Calculated properties

Compound; Space group; Case; Functional; Result
monoclinic MgAu₈Ga₂; C2/m, No. 12; (110) surface, 7.7 Å film; r2SCAN; work function Φ 4.92 eV
Al5Sb3O3; Pmm2; -; r2SCAN; lowest ω_opt(Γ) (< 0 if imaginary) -111.2 1/cm